First-principles data

Na3WN3 in Cc was studied in r2SCAN meta-GGA, where its conduction-band effective mass equals 0.83 mₑ.

Within r2SCAN meta-GGA, LaNbPt2Sn2 in Pmn2_1, No. 31 is found to have a conduction-band effective mass of 0.99 mₑ.

Within mBJ, SnZrSe4 in I-4, No. 82 is found to have a conduction-band effective mass of 0.73 mₑ.

InAl3P2Sb2 in P-4m2, No. 115 was studied in r2SCAN meta-GGA, where its conduction-band effective mass equals 0.33 mₑ.